* tetragonal In2CdGeAs4 (I-42m, #121), (1 0 1) slab, terminated by half a plane of Cd, with As beneath, from the bulk band edges: hybrid DFT (HSE06) surface electron affinity χ 4.51 eV
* triclinic C24H26Cd2N4O10 (P-1, #2), (-1 1 1) slab, H-terminated, with 2 H beneath, from the bulk band edges: hybrid DFT (HSE06) surface electron affinity χ 2.20 eV
* orthorhombic GaBa2SbS5 (Pnma, #62), (0 1 0) slab, Ba-terminated, with S beneath, from the bulk band edges: r2SCAN+rVV10 surface electron affinity χ 1.35 eV
* hexagonal ZrAl2Er2Ba5O13 (P63/mmc, #194), (10-10) slab, terminated by Al2O (out of Ba3Er2Al2O3), with half a plane of O, Ba3Er2O2 (out of Ba3Er2Al2O3) and 4 O beneath, from the bulk band edges: DFT (r2SCAN) (remark: 4f levels left out) surface electron affinity χ 1.54 eV
* ScGeBiTe4, sheet, +3% biaxial strain in its plane: vdW-DF2 (remark: doubtful) electron affinity χ 5.50 eV
* ZnSn4MgO6, neutral Mg-on-Sn antisite (site 3 of 4) in a sheet, 36-site supercell: DFT (r2SCAN) (remark: doubtful) electron affinity χ 2.58 eV
* monoclinic TiIn2F6 (C2/m, #12), (0 1 0) slab, 7.5-Å-thick slab: HSEsol surface electron affinity χ 3.93 eV
* CdSnSeTe, sheet, +2% biaxial strain in its plane: WC (remark: doubtful) electron affinity χ 4.66 eV
* CrNbO4 (C2/m), (010) surface, ending in CrNbO4 over CrNbO4, from the bulk band edges: hybrid DFT (HSE06) surface electron affinity χ 3.16 eV
* triclinic CoPO3F·3H2O (P-1, #2), (1 1 -1) slab, terminated by 2 H, with half a plane of O, half a plane of O and PO2FH2 beneath, from the bulk band edges: hybrid DFT (HSE06) surface electron affinity χ 1.85 eV
* columbite-type nickel metavanadate (Pbcn, #60), (0 1 0) slab, terminated by 2 O, with 4 O beneath, from the bulk band edges: r2SCAN+U surface electron affinity χ 6.08 eV
* tetragonal Sn2ZnBeAs4 (I-4, #82), (1 0 1) slab, terminated by half a plane of Zn, with As beneath, from the bulk band edges: DFT (r2SCAN) surface electron affinity χ 4.07 eV
* orthorhombic WSSe (Pmma, #51), two-dimensional structure, 2 monolayers: HSE06+D3(BJ) surface electron affinity χ 3.69 eV
* monoclinic NbGaCa4O8 (P21/c, #14), (0 0 1) slab, O-terminated, with O and CaO beneath, from the bulk band edges: DFT (r2SCAN) surface electron affinity χ 1.81 eV
* cubic Cr5AlSe8 (F-43m, #216), (1 1 1) slab, Cr-terminated, with Al beneath, from the bulk band edges: DFT (r2SCAN) surface electron affinity χ 3.53 eV
* monoclinic Be2Ge2As3P (C2, #5), (1 1 -1) slab, BeAs-terminated, with GeAs beneath, from the bulk band edges: DFT (r2SCAN) surface electron affinity χ 4.25 eV
* wurtz-stannite GaCd2AgSe4, (1 0 0) slab, AgGaSe2-terminated, with Se beneath, from the bulk band edges: r2SCAN+rVV10 surface electron affinity χ 4.82 eV
* LaCrTeO6 (P-31c), (0001) surface, ending in half a plane of La over 3 O, from the bulk band edges: hybrid DFT (HSE06) surface electron affinity χ 0.22 eV
* tetragonal zirconium oxysulfide (P4/nmm, #129), (1 0 0) slab, ZrOS-terminated, with ZrOS beneath, from the bulk band edges: hybrid DFT (HSE06) surface electron affinity χ 4.76 eV
* monoclinic Ba2GdB2O6Cl (P21/m, #11), (1 0 1) slab, Cl-terminated, with 2 O beneath, from the bulk band edges: hybrid DFT (HSE06) surface electron affinity χ 1.16 eV
* rhombohedral ScSiSe3 (R-3, #148), (0001) slab, terminated by 3 Se, with Si beneath, from the bulk band edges: hybrid DFT (HSE06) surface electron affinity χ 4.63 eV
* tetragonal CuYOTe (P4/nmm, #129), (1 0 2) slab, CuO-terminated, with Te beneath, from the bulk band edges: DFT (r2SCAN) surface electron affinity χ 2.56 eV
* Cs2IrCl6 (Fm-3m), (331) surface, ending in 2 Cl over CsCl, from the bulk band edges: r2SCAN+rVV10 surface electron affinity χ 6.05 eV
* orthorhombic ZrGeSeTe3 (Cmc21, #36), two-dimensional structure, 2 monolayers: r2SCAN-L surface electron affinity χ 3.94 eV